formula, system, method, remark, result
amorphous Al2HfO5, "interstitial B atom (B_i), averaged over sites, EF = E_VBM, μ_B from α-rhombohedral B", DFT-r2SCAN, the same calculation in HSE06 failed its lab check; a learned potential made the glass, formation energy E^f[X^q] at q = +3 -7.00 eV; formation energy E^f[X^q] at q = +2 -3.54 eV; formation energy E^f[X^q] at q = +1 -0.95 eV
amorphous SrTiO3, "interstitial Cu, mean over sites, Fermi level at the valence band's top, against fcc Cu", DFT-r2SCAN, the same calculation in HSE06 failed its lab check; a learned potential made the glass, formation energy E^f[X^q] at q = +3 -2.18 eV; formation energy E^f[X^q] at q = +2 -1.95 eV; formation energy E^f[X^q] at q = +1 -0.72 eV; formation energy E^f[X^q] at q = 0 2.60 eV; formation energy E^f[X^q] at q = -1 6.01 eV